DFT results

LDA run on CuRu3 [P-6m2] finished: unit cell volume (4 atoms) = 51.04 Å³
r2SCAN run on SrCaMg8Ge6 [I4/mmm] finished: unit cell volume = 709.3 Å³, number of formula units Z = 2, volume per atom = 22.17 Å³
r²SCAN+D3 run on SrGaSiH [P-3m1] finished: unit cell volume = 147.8 Å³, number of formula units Z = 2
r²SCAN+rVV10 run on ZrTaNbRu3 [P4mm] finished: unit cell volume (6 atoms) = 96.95 Å³
r²SCAN+D3 run on vaesite (NiS2) finished: unit cell volume = 180.6 Å³, number of atoms in the cell = 12
HSE06 run on LaZn2Ga3 [P6/mmm] finished: unit cell volume = 116.2 Å³, number of atoms in the cell = 6
PBEsol run on Ga3AlPAs3 [Cm] finished: unit cell volume = 353.2 Å³, number of formula units Z = 2
r²SCAN+rVV10 run on KLiCrO4 [I-4] finished: unit cell volume = 238.6 Å³, number of formula units Z = 2